First-principles data

[r²SCAN] TiO2-II: rms displacement along one axis (O, 0 K) = 5.3 pm, rms displacement along one axis (O, 300 K) = 7.0 pm, rms displacement along one axis (Ti, 0 K) = 3.9 pm, rms displacement along one axis (Ti, 300 K) = 6.5 pm
[r²SCAN] Ca5VP4 (space group Pmc21): largest atomic moment = 2.21 μB, magnetisation = 0.00 T, lead of parallel spins over the best other order = -36 meV per magnetic atom
[r²SCAN] VFe2Ni9 (space group P4/mmm): elastic constant (C11) = 316 GPa, elastic constant (C12) = 174 GPa, elastic constant (C13) = 175 GPa, elastic constant (C33) = 316 GPa, elastic constant (C44) = 149 GPa, elastic constant (C66) = 149 GPa
[r²SCAN] AuInTe4 (space group C2/m): lowest optical phonon at the zone centre (negative if imaginary) = -31.78 cm⁻¹
[HSE06] double perovskite Sr2ScNbO6(10-1) slab (space group P21/c, no. 14), top layer O, then O and O, from the bulk band edges: surface electron affinity = 2.61 eV
[r²SCAN] Ca4YS5(101) slab (space group I4/mmm, no. 139), top layer S, then Ca, S, Ca, S and Y: work function = 2.83 eV
[r²SCAN] In3Ga4P4As3 (space group R3m, no. 160): lattice constant a = 4.054 Å, lattice constant c = 69.84 Å
[HSE06] InN, vanadium substituting for In (remark: further charges may be stable): transition level above valence band (+2/+1) = 0.66 eV, transition level below conduction band (+2/+1) = 0.02 eV, transition level above valence band (+1/0) = 0.67 eV, transition level below conduction band (+1/0) = 0.00 eV